Calculated properties

According to r²SCAN+rVV10, silicon calcium oxynitride glass (Si0.56Ca0.44O0.932N0.419) (remark: a learned potential made the glass) has a harmonic specific heat at 500 K of 0.899 kJ/(kg K) and a harmonic specific heat at 600 K of 0.945 kJ/(kg K).
According to r2SCAN, HoCoC2 [Amm2] has a maximum phonon frequency of 1330 cm-1, a phonon band centre of 404 cm-1, a Debye temperature θ_D from the average phonon frequency of 776 K, a largest phonon DOS gap of 653 cm-1, a zero-point energy of 75.2 meV per atom and a specific heat c_v at 298 K of 0.296 kJ/(kg K).
At the r2SCAN level, Th5Pb4 [P63/mcm] shows a Th 6d partial density of states at the Fermi level per eV per Th atom of 0.70, a Th 5f partial density of states at the Fermi level per eV per Th atom of 0.21, a Pb 6s partial density of states at the Fermi level per eV per Pb atom of 0.009 and a Pb 6p partial density of states at the Fermi level per eV per Pb atom of 0.22.
According to r2SCAN, Hf2TaRh [P4/mmm] has a shear elastic modulus of 69.4 GPa, a Young's modulus of 183 GPa, a negative ratio of transverse to axial strain of 0.32, a D_calc of 14.4 g cm⁻³, a hydrostatic bulk modulus of 168 GPa and a universal anisotropy index (5G_V/G_R + K_V/K_R − 6) of 0.35.
At the r2SCAN level, SrLa2O4 [Pnma] shows a shear elastic modulus of 43 GPa and a Young's modulus of 111 GPa.
According to r2SCAN, Ni4CuZn3 [R-3m] has a worst-axis ρ_0λ of 10.5 ×10⁻¹⁶ Ω m².
According to HSE06, TiGeO4 [P21] (4 + 4 superlattice) has an electron band mass of 1.42 m0.
According to r²SCAN shifted to the HSE06 gap, CuAsF6 (copper(I) hexafluoroarsenate) [P-31c] has a calculated excess of the optical onset over the energy gap of 0.04 eV, an E_onset (direct absorption, α = 10/μm) of 2.27 eV, a direct absorption coefficient at 589 nm of 8.8 per μm and a theoretical maximum power conversion efficiency of a 0.5 μm thick solar cell from direct absorption of 29.4 %.
At the PET-MAD-S 1.6 (machine-learned potential) level, RbAlSiO4 [I-4] shows a lowest Γ-point phonon frequency excluding acoustic modes (imaginary reported as negative) of 46.50 cm-1.
At the PBEsol+DMFT level, Mg2CdCo4O7 [R3m] shows a calculated E_g of 1.3 eV.
According to HSE06, the hydrogen interstitial (H_{i}) in TbHo3S6 [P2_1/m] (remark: 4f levels left out) has a trap level E_t − E_v (+1/−1) of 1.57 eV and a trap depth E_c − E_t (+1/−1) of 0.33 eV.
At the HSE06 level, wurtzite BeS [P63mc] (+1% biaxial strain in the (0001) plane) shows a calculated lowest direct bandgap of 6.120 eV.